Computed values

When TiVO4 (Pmn2_1, orthorhombic) is calculated with r2SCAN+U, the formation energy is -2.9 eV per atom.
We ran r²SCAN on Cm2Sn2O7 (Fd-3m) and found that its nearest neighbours (Sn–O) is 2.07 Å and its nearest neighbours (Cm–O) is 2.29 Å.